formula; symmetry; theory; remark; result
ZrTiAs2; R3m; PET-OMat-S (machine-learned potential); -; "unit cell volume (hexagonal axes) 229.5 Å³; number of atoms in the cell 12"
LaZnNS; R3m; HSE06 hybrid DFT; -; "volume of the unit cell (hexagonal axes) 237.4 Å³; number of atoms in the cell 12"
B2 YPd; -; r2SCAN meta-GGA; -; unit cell volume (2 atoms) 42.80 Å³
NbCo6Ge4Si2; P-6m2; PET-OMat-S (machine-learned potential); -; "volume of the conventional unit cell 164.5 Å³; number of formula units Z 1"
Ni3Cu3InSn; Pmm2; PET-OMat-S (machine-learned potential); -; cell volume V (Z = 1) 123.3 Å³
MgMoMn2B4; Pmmm; SevenNet-l3i5 (machine-learned potential); -; "unit cell volume 77.38 Å³; number of formula units Z 1"
Hg7S6Se; Imm2; Stillinger-Weber (force field); -; unit-cell volume (28 atoms) 715.1 Å³
Eu2MgWO6; P21/c; DFT (PBE); -; "cell volume V 250.2 Å³; number of atoms in the cell 20"
SrPb4Se5; Immm; r2SCAN meta-GGA; -; "volume of the unit cell 596.7 Å³; number of formula units Z 2"
ScTi3Pt3AuGe4; Pmm2; r2SCAN meta-GGA; -; "unit cell volume (Z = 1) 217.9 Å³; volume per atom 18.16 Å³"
NiZnAl4; I4/mcm; r2SCAN meta-GGA; -; "cell volume V 360.2 Å³; number of atoms in the cell 24"
BaPtSn; P-6m2; WC; -; "cell volume V (Z = 1) 85.06 Å³; volume per atom 28.35 Å³"
Ti5O4N3; C2/m; r2SCAN meta-GGA; -; unit cell volume (Z = 2) 249.8 Å³
Ti3GeC; Cmcm; DFT (PBEsol); -; "volume of the unit cell 270.8 Å³; number of formula units Z 4; volume per atom 13.54 Å³"
TaW2; I4/mmm; DFT (PBEsol); -; "cell volume 97.51 Å³; number of atoms in the cell 6; volume per atom 16.25 Å³"
Co2Ni3Pt3Al4; Pm; EAM (force field); doubtful: it relaxed to a cell whose proportions differ from the given one's by over 8%; unit cell volume (12 atoms) 161.5 Å³
BaCr2O4; Pmn21; PBE+U; -; "unit cell volume 393.4 Å³; number of atoms in the cell 28; volume per atom 14.05 Å³"
tricalcium diphosphide; Pnma; r2SCAN meta-GGA; -; "cell volume V 506.6 Å³; number of formula units Z 4"
V4NiGaC2; P-6m2; HSE12s; -; "conventional cell volume 87.52 Å³; number of formula units Z 1"
Zr3Pd4Sb4; I-42m; r2SCAN meta-GGA; -; "unit cell volume 504.2 Å³; number of atoms in the cell 22; volume per atom 22.92 Å³"
Ca2AuO2Br; R-3m; HSE06 hybrid DFT; -; "unit cell volume (hexagonal axes) 360.4 Å³; number of atoms in the cell 18"
NdSc4BiSb4; I4/m; r2SCAN meta-GGA; -; "conventional cell volume (Z = 2) 547.2 Å³; volume per atom 27.36 Å³"
Mn2Ni5Al; P4/mmm; r2SCAN meta-GGA; -; "unit cell volume 92.80 Å³; number of formula units Z 1"
HfSe; I41md; PET-OMat-S (machine-learned potential); -; "volume of the unit cell 155.7 Å³; number of formula units Z 4"
RbCr2F6; I-4m2; r2SCAN+U; -; "volume of the conventional unit cell 265.1 Å³; number of formula units Z 2"
NiFe; Pm-3m; RPBE; -; "volume of the unit cell 24.02 Å³; number of formula units Z 1"
CoNiCuGa; F-43m; MACE-MPA-0 (machine-learned potential); -; conventional cell volume (Z = 4) 188.5 Å³
Y2P4O13; C2221; r2SCAN meta-GGA; -; "unit cell volume (Z = 4) 1050 Å³; volume per atom 13.81 Å³"
YNi3Ge2; P6/mmm; r2SCAN meta-GGA; -; volume of the conventional unit cell (Z = 1) 88.26 Å³
Hf4Si2AsS; P-6m2; r2SCAN meta-GGA; -; "volume of the conventional unit cell 151.4 Å³; number of formula units Z 1"
CsK2Sc9Te12; C2/m; r2SCAN+rVV10; -; unit cell volume (Z = 2) 1409 Å³
MgSb2; Amm2; PET-OMat-S (machine-learned potential); -; cell volume (Z = 4) 326.1 Å³